Computed values

Calculations on AlCa₄Ni₄ [C2/m, monoclinic] with DFT-PBEsol yield a conventional cell volume of 357.1 Å³ and a number of atoms in the cell of 18.
With PET-OMat-S+D3(BJ) (machine-learned potential), we obtain for S₃SeTeZn₅ [Imm2, orthorhombic] a cell volume of 434.0 Å³, a number of formula units Z of 2 and a volume per atom of 21.70 Å³.
Calculations on CoNiPt₂ [P1̄, triclinic] with PET-OMat-S (machine-learned potential) yield a unit-cell volume of 107.2 Å³ and a number of atoms in the cell of 8.
Calculations on Co₂NiSi₃Zr₃ [P3m1, trigonal] with DFT-r2SCAN yield a cell volume V (Z = 1) of 148.3 Å³.
Calculations on CoFe₄Mn₃ [Pmm2, orthorhombic] with MEAM (force field) yield a volume of the unit cell (Z = 1) of 95.11 Å³.
With DFT-PBEsol, we obtain for InS2 [P-3m1] a volume of the unit cell (3 atoms) of 60.49 Å³.
With DFT-r2SCAN, we obtain for Sn₃Ti₅ [P6₃/mcm, hexagonal] a unit cell volume (16 atoms) of 303.7 Å³ and a volume per atom of 18.98 Å³.
Calculations on BiCu₃Se₄ [C2/m, monoclinic] with DFT-r2SCAN yield a volume of the conventional unit cell (16 atoms) of 328.7 Å³.
Calculations on CoCuSnTi [F4̄3m, cubic] with DFT (LDA) yield a volume of the conventional unit cell (16 atoms) of 216.2 Å³.
Calculations on ZnBeGe2N4 [Pmn21] with DFT-r2SCAN yield a cell volume of 162.9 Å³ and a number of formula units Z of 2.
Calculations on Sn2GeSi [R3m] with PET-OMat-S (machine-learned potential) yield a conventional cell volume (hexagonal axes, 12 atoms) of 348.1 Å³.
Calculations on As₃InPd₃ [Pca2₁, orthorhombic] with r2SCAN+rVV10 yield a unit cell volume (Z = 8) of 995.1 Å³.
Calculations on GeMg₃O [Pm3̄m, cubic] with TPSS yield a unit cell volume (5 atoms) of 75.87 Å³.
With DFT-r2SCAN, we obtain for Sb₃SnTi₂ [Cmcm, orthorhombic] a cell volume of 521.0 Å³ and a number of atoms in the cell of 24.
Calculations on cesium tin iodide [Cmcm, orthorhombic] with DFT-r2SCAN yield a cell volume V of 910.6 Å³ and a number of formula units Z of 4.
Calculations on Al₂NiZn [P2₁/m, monoclinic] with PET-OMat-S (machine-learned potential) yield a cell volume of 114.0 Å³ and a number of atoms in the cell of 8.